O7 Sn1 Ti1 Y2 [No. 74], positive charge carriers (holes) by HSE06 + spin-orbit coupling → Seebeck coefficient at 300 K (doping 1e+18 per cm³) 527 μV/K, Seebeck coefficient at 300 K (doping 1e+19 per cm³) 338 μV/K, Seebeck coefficient at 300 K (doping 1e+20 per cm³) 204 μV/K, Seebeck coefficient at 300 K (doping 1e+21 per cm³) 121 μV/K
Al1 Mg1 O5 P1 [No. 14], n-type carriers by HSE06 + spin-orbit coupling → Seebeck coefficient at 300 K (doping 1e+18 per cm³) -400 μV/K, Seebeck coefficient at 300 K (doping 1e+19 per cm³) -210 μV/K, Seebeck coefficient at 300 K (doping 1e+20 per cm³) -66 μV/K